- bcc tantalum, uniaxial [001] strain of -1%: LDA ħω_p,c 9.162 eV, product of resistivity and electron mean free path, averaged over directions 4.161 10⁻¹⁶ Ω m², resistivity–mean free path product in the basal plane 4.225 10⁻¹⁶ Ω m², c-axis resistivity–mean free path product 4.040 10⁻¹⁶ Ω m² [experimental value: unstrained Ta (Im-3m): plasma energy 6.2 eV]